Simulation summary

[r2SCAN] SbTi3 (No. 140): mean atoms-in-molecules (AIM) basin volume for Ti = 14.6 Å^3, mean atoms-in-molecules (AIM) basin volume for Sb = 29.0 Å^3
[r2SCAN+U] CaCoO5Te (No. 15): mean atoms-in-molecules (AIM) basin volume for Ca = 12.8 Å^3, mean atoms-in-molecules (AIM) basin volume for Co = 11.3 Å^3, mean atoms-in-molecules (AIM) basin volume for Te = 8.5 Å^3, mean atoms-in-molecules (AIM) basin volume for O = 14.4 Å^3